Calculated properties

According to r2SCAN+rVV10 with HSE06 band edges, Fm-3m Li2S(110) on Pm-3m PbTiO3(100), fit 2 has an Ev(film) - Ev(substrate) of 0.771 eV and an Ec(film) - Ec(substrate) of 2.39 eV.
According to r2SCAN+rVV10, C16H24Br2N4O2S2 [P-1] has a n(N 2p) per atom summed over filled states of 3.5, a DOS-weighted average of E − E_VBM over occupied N 2p states of -6.35 eV, a n(S 3p) per atom summed over filled states of 3.8, a DOS-weighted average of E − E_VBM over occupied S 3p states of -4.02 eV, a n(Br 4p) per atom summed over filled states of 5.7 and a DOS-weighted average of E − E_VBM over occupied Br 4p states of -1.00 eV.
At the DFT-r2SCAN level, the Hf-C pair (Hf_Ga–C_O) in β-Ga2O3 [C2/m] (remark: C_O–Hf_Ga(+5) may not be converged; the host may rearrange around C_O–Hf_Ga(+5)) shows an association energy (positive = bound) for (C_O–Hf_Ga) (q = +5) formed from C_O (q = +4) + Hf_Ga (q = +1) of -1.98 eV.
According to r2SCAN+rVV10, the lithium lead thorium telluride Li2Pb3ThTe6 [C2/m] has a principal component of the electric field gradient at the lithium site of -0.006 ×10²¹ V/m², a η of the EFG at Li of 0.34, a magnitude of e²qQ/h at the Li site of 0.0061 MHz, a maximum lithium nuclear quadrupole resonance (NQR) frequency of 0.0031 MHz, a principal component of the electric field gradient at the thorium site of 4.08 ×10²¹ V/m² and a η of the EFG at Th of 0.42.
According to r2SCAN+rVV10, Ni3TeSe [R3] has a rigidity modulus of 50 GPa and a Young modulus of 130 GPa.
According to DFT-r2SCAN, SrPd3Ga5 [Cmcm] has a formation enthalpy of -0.58 eV per atom.
According to r2SCAN+rVV10, calcium orthovanadate (11-2) grown on hafnium silicate (101) has a work of separation (WoS) of 1.75 J/m2, a minimum atom–atom distance between film and substrate of 2.05 Å and an interfacial dipole energy of 0.869 eV.
According to DFT-PBEsol, LiPbTeF [P4/nmm] (P = 6 GPa) has a lowest q = 0 optical phonon frequency ν_opt (minus sign if imaginary) of 52.41 1/cm.
At the DFT-r2SCAN level, the copper niobium oxide Cu3Nb2O8 [P-1] (T = 600 K) shows a phonon thermal conductivity along the a axis of 4.4 W m⁻¹ K⁻¹, a lattice thermal conductivity along the b axis of 4.3 W m⁻¹ K⁻¹ and a phonon thermal conductivity parallel to c of 3.0 W m⁻¹ K⁻¹.
At the MACE-MPA-0 (machine-learned potential) level, Li3PS4 [I-42m] shows a V/N of 19.7 A^3/atom.
At the DFT-r2SCAN level, the titanium nickel silicide TiNi2Si [P63/mmc] (in the unit cell of ScNi2Si) shows an average DOS within approximately ±0.2 eV of the Fermi level of 0.861 states/eV per atom.
According to DFT-r2SCAN, BaCo2GeP [I4mm] has a mean atoms-in-molecules (AIM) basin volume for Ba of 25.3 Å³, a mean atoms-in-molecules (AIM) basin volume for Co of 12.8 Å³, a mean atoms-in-molecules (AIM) basin volume for Ge of 22.0 Å³ and a mean atoms-in-molecules (AIM) basin volume for P of 19.9 Å³.
At the DFT-r2SCAN level, the chromium phosphide Cr5P3 [P63/mcm] shows a Cr 3d partial density of states at the Fermi level per eV per Cr atom of 0.87 and a P 3p partial density of states at the Fermi level per eV per P atom of 0.094.
According to r2SCAN+rVV10, C12H18BaN8O10 [C2] has a me* of 7.70 m0.
According to DFT-r2SCAN, Tb2Cu(SO4)2(OH)4 [P21/c] has a second-order elastic constant C11 of 164 GPa, a second-order elastic constant C12 of 45.0 GPa, a second-order elastic constant C13 of 42.4 GPa, a second-order elastic constant C22 of 112 GPa, a second-order elastic constant C23 of 61.6 GPa and a second-order elastic constant C33 of 155 GPa.
At the DFT-r2SCAN level, the La-Ni-Ag compound LaNiAg2 [Cmcm] shows a n(La 5d) per atom summed over filled states of 2.4, a centroid of the occupied La 5d PDOS (EF = 0) of -2.33 eV, a n(La 4f) per atom summed over filled states of 0.2, a centroid of the occupied La 4f PDOS (EF = 0) of -1.87 eV, a n(Ni 3d) per atom summed over filled states of 9.0 and a centroid of the occupied Ni 3d PDOS (EF = 0) of -1.38 eV.
According to DFT-PBEsol, NbVCN [P-6m2] has an average DOS within approximately ±0.2 eV of the Fermi level of 0.603 states/eV per atom, a spin polarisation in the vicinity of the Fermi level of 15.03 %, a Voigt–Reuss–Hill shear modulus of 193.2 GPa, a VRH-averaged elastic modulus E of 479.6 GPa, an elastic constant C11 of 514.2 GPa and an elastic constant C12 of 135.2 GPa.
According to DFT-r2SCAN, ordered CdS0.75Se0.25 [I4/mmm] ([100] axis strained by +2%, remaining dimensions unchanged) has a lowest q = 0 optical phonon frequency ν_opt (minus sign if imaginary) of 40.34 1/cm.
At the Boltzmann equation in r2SCAN, with Lu's mass set to 87.6 level, LuAlTeO6 [P312] (temperature: 300, mass of: Lu, mass: 87.6) shows a κl,avg (300 K, BTE, r2SCAN, mass of one element modified) of 14.20 W m⁻¹ K⁻¹, a r2SCAN Boltzmann-transport lattice thermal conductivity κl along the best-conducting direction at 300 K after mass substitution on one element of 15.26 W m⁻¹ K⁻¹, a lowest directional κL at 300 K (r2SCAN, phonon BTE, mass of one element altered) of 12.09 W m⁻¹ K⁻¹, a ratio of maximum to minimum directional lattice thermal conductivity at 300 K from the Boltzmann transport equation with r2SCAN and an altered atomic mass for one element of 1.26, a κ_lat (avg., isotopically pure, 300 K, r2SCAN-BTE, mass of one element modified) of 14.35 W m⁻¹ K⁻¹ and a mean phonon Γ/ω at 300 K (r2SCAN BTE, atomic mass of one species altered) of 0.85 %.
At the r2SCAN+rVV10 level, non-crystalline Ta0.8Y0.14Al0.06O2.3 (remark: a learned potential made the glass; this method failed its lab check; its conductivities tend to be low) shows a harmonic Allen-Feldman heat conductivity at 300 K of 0.685 W m⁻¹ K⁻¹ and a thermal diffusivity (300 K) of 0.306 mm²/s.
At the DFT-r2SCAN level, the potassium aluminum titanium oxide KAlTiO4 [P31c] shows a V/N of 16.4 A^3/atom.
At the DFT-r2SCAN level, the Eu-Mg-Rh compound EuMgRh [P-62m] shows a magnetic moment per atom of 2.32 Bohr magnetons per atom.
According to DFT-r2SCAN, the lithium protactinium chloride Li2PaCl6 [P42/mnm] has a me* in the ab plane of 11 m0.
At the r2SCAN and r2SCAN+rVV10 level, Rb2Ba6Sb5HO [I4/mcm] shows a highest LO frequency of the IR-active modes of 988 1/cm.